First-principles data

A two-dimensional crystal of SrS2O6 [R3] (number of layers: 1) was studied in rVV10, where its cleavage energy equals 0.12 J/m2.
Within optB88-vdW, a sheet of Lu2SnCl2 [P-3m1] (1 layer) is found to have a cleavage energy of 0.35 J/m2.
Within rVV10, a two-dimensional crystal of NbW4S10 [Cm] (layer count 2) is found to have a cleavage energy of 0.51 J/m2.
Within rVV10, a two-dimensional crystal of Li2TeCl6 [P-31m] (number of layers: 1) is found to have a cleavage energy of 0.22 J/m2.
A sheet of ScBiTe3 [R3m] (2 layers) was studied in r2SCAN+D3(BJ), where its cleavage energy equals 0.47 J/m2.
A two-dimensional crystal of Ti2CF2 MXene (number of layers: 1) was studied in rVV10, where its cleavage energy equals 0.40 J/m2.
Within rVV10, a two-dimensional crystal of Pd5SnSe2 [I4/mmm] (layer count 2) is found to have a cleavage energy of 0.63 J/m2.
Within r2SCAN+D3(BJ), a sheet of PuBr3 [Cmcm] (2 layers) (remark: doubtful: the cells may be in different spin or electronic states, so their differences needn't come from the stated change) is found to have a cleavage energy of 0.26 J/m2.
Within PET-OMAD-S+D3(BJ) (machine-learned potential), a two-dimensional crystal of Sc2Se3 [P-3m1] (layer count 2) is found to have a cleavage energy of 0.60 J/m2.
A two-dimensional crystal of Cu2CrS4 [I-42m] (layer count 3) was studied in r2SCAN+rVV10, where its cleavage energy equals 0.38 J/m2.
A two-dimensional crystal of BiNO4 [Aem2] (number of layers: 1) was studied in r2SCAN+D3(BJ), where its cleavage energy equals 0.26 J/m2.
A two-dimensional crystal of YFBr2 [Immm] (layer count 2) was studied in MACE-MPA-0+D3(BJ) (machine-learned potential), where its cleavage energy equals 0.21 J/m2.
Within rVV10, a two-dimensional crystal of Sb2SSe2 [R3m] (layer count 2) is found to have a cleavage energy of 0.44 J/m2.
A two-dimensional crystal of Hf2SSe3 [P2/m] (number of layers: 1) was studied in r2SCAN+D3(BJ), where its cleavage energy equals 0.33 J/m2.
Within HSE06+D3, a two-dimensional crystal of Bi2Sb4S3Te6 [Cm] (number of layers: 1) is found to have a cleavage energy of 0.23 J/m2.
Within r2SCAN+D3(BJ), a sheet of NbMoS2Se2 [Cm] (1 layer) is found to have a cleavage energy of 0.50 J/m2.
Within rVV10, a two-dimensional crystal of PtTa2S6 [C2/m] (layer count 2) is found to have a cleavage energy of 0.47 J/m2.
A sheet of USeO5 [P21/m] (2 layers) was studied in rVV10, where its cleavage energy equals 0.55 J/m2.
A two-dimensional crystal of PtOF2 [Pca2_1] (number of layers: 1) was studied in r2SCAN+D3(BJ), where its cleavage energy equals 0.30 J/m2.
Within r2SCAN+D3(BJ), a two-dimensional crystal of Hf2S3Te [C2/m] (layer count 3) is found to have a cleavage energy of 0.34 J/m2.
Within rVV10, a two-dimensional crystal of TiTe [P4/nmm] (layer count 2) is found to have a cleavage energy of 0.56 J/m2.
A sheet of HfP2O6F2 [P-3m1] (1 layer) was studied in rVV10, where its cleavage energy equals 0.28 J/m2.
Within rev-vdW-DF2, a two-dimensional crystal of stage-2 LiC12 (number of layers: 1) is found to have a cleavage energy of 0.46 J/m2.
A sheet of ZrTeS4 [P2/m] (3 layers) was studied in rVV10, where its cleavage energy equals 0.38 J/m2.